Calculated properties

crystal  symmetry  method  result
(S4)(PF6)2  C2/m  r2SCAN+D4  volume of the conventional unit cell (36 atoms) 527.4 Å³
trigonal VWCN  P3m1, #156  DFT (PBEsol)  unit-cell volume 37.73 Å³; number of atoms in the cell 4
orthorhombic CdZrO3  Pnma, #62  vdW-DF2  unit cell volume (Z = 4) 273.0 Å³
LiN3  C2/m  r2SCAN, at 300 K with vibrations  cell volume (Z = 2) 90.24 Å³
cubic MnCo7  Fm-3m, #225  r2SCAN meta-GGA  volume of the conventional unit cell 356.8 Å³; number of atoms in the cell 32; volume per atom 11.15 Å³
Na4SnSb3  Pmm2  r2SCAN+rVV10  cell volume V (Z = 1) 207.4 Å³
monoclinic YNi2B2  C2/c, #15  DFT (PBE)  volume of the unit cell (20 atoms) 244.0 Å³
tetragonal Cu2BeSiTe4  I-42m, #121  r2SCAN meta-GGA  cell volume V (Z = 2) 401.3 Å³; volume per atom 25.08 Å³
orthorhombic SrLaCuSi3  Fmmm, #69  r2SCAN meta-GGA  unit-cell volume (Z = 8) 1056 Å³
RuPt2CuAl2  P-4m2  r2SCAN meta-GGA  volume of the unit cell (Z = 1) 99.58 Å³
monoclinic Sc2V3O6  C2/m, #12  HSE06 hybrid DFT  unit cell volume 239.6 Å³; number of atoms in the cell 22; volume per atom 10.89 Å³
orthorhombic YZr5Zn6  Immm, #71  DFT (PBEsol)  cell volume V 441.1 Å³; number of atoms in the cell 24; volume per atom 18.38 Å³
orthorhombic PtSi  Pnma  PET-MAD-S 1.6 (machine-learned potential)  cell volume (8 atoms) 121.3 Å³
Ca3N2  R-3c  r2SCAN meta-GGA  unit-cell volume (hexagonal axes, 30 atoms) 542.7 Å³
trigonal Cu2HfP2  P-3m1, #164  TM  volume of the conventional unit cell 73.99 Å³; number of formula units Z 1
cubic CrCo3  Pm-3m, #221  PET-OMat-S (machine-learned potential)  unit cell volume (4 atoms) 42.90 Å³
Ba2Ir2S3O  Pm  DFT (PBEsol)  unit cell volume 179.7 Å³; number of atoms in the cell 8; volume per atom 22.46 Å³
triclinic MnCrTi3(PO4)6  P1, #1  r2SCAN+U  cell volume (35 atoms) 440.6 Å³
kesterite Cu2ZnGeS4  -  HSE06 hybrid DFT  unit cell volume (16 atoms) 302.9 Å³
tetragonal Sn8PbSi  I-4, #82  r2SCAN+SOC  cell volume V 680.9 Å³; number of atoms in the cell 20
CsRbSc2O4  P-6m2  DFT (PBEsol)  unit cell volume 120.0 Å³; number of formula units Z 1
YCuBC  P4/nmm  r2SCAN+SOC  unit cell volume 100.8 Å³; number of formula units Z 2
Al2PSb  Cm  PET-MAD-S 1.6 (machine-learned potential)  conventional cell volume 394.1 Å³; number of atoms in the cell 16
orthorhombic MgCd4TeS4  Imm2, #44  r2SCAN meta-GGA  cell volume V (20 atoms) 533.0 Å³
tetragonal Mn3SeS2  I4/mmm, #139  r2SCAN+rVV10  volume of the conventional unit cell (Z = 2) 215.3 Å³; volume per atom 17.94 Å³
monoclinic ordered BeBr0.5Cl1.5  Cm, #8  r2SCAN+D3(BJ)  volume of the conventional unit cell 276.0 Å³; number of atoms in the cell 12; volume per atom 23.00 Å³
hexagonal ScRh3Co3P4  P-6m2, #187  DFT (PBE)  volume of the unit cell (11 atoms) 141.2 Å³
monoclinic KSr2NpCl8  P2/m, #10  r2SCAN+U  unit cell volume (Z = 1) 398.3 Å³
trigonal In2Al2NP3  P3m1, #156  MS-B86bl  unit cell volume 165.7 Å³; number of atoms in the cell 8; volume per atom 20.71 Å³
tetragonal LiAlSiS4  I-4, #82  r2SCAN meta-GGA  volume of the conventional unit cell 290.6 Å³; number of atoms in the cell 14
Cs2KAsF6  Fm-3m  SevenNet-l3i5 (machine-learned potential)  unit cell volume 834.4 Å³; number of formula units Z 4; volume per atom 20.86 Å³
tetragonal Hf4Pd15Au  P4/mmm, #123  r2SCAN meta-GGA  unit cell volume (20 atoms) 315.2 Å³